First-principles data

compound	space group	theory	remark	Pugh's ratio B/G	longitudinal wave velocity [km/s]	transverse acoustic velocity [km/s]	average elastic wave velocity vm [km/s]	Debye temperature [K]	theoretical minimum κL [W/mK]
ErPt3	Pm-3m	DFT (r2SCAN)	metallic, and in good metals electrons carry most of the heat	2.39	4.06	2.10	2.35	274	0.70
Y3Ga5ZrO14	P321	DFT (r2SCAN)	-	4.26	5.90	2.50	2.82	364	1.1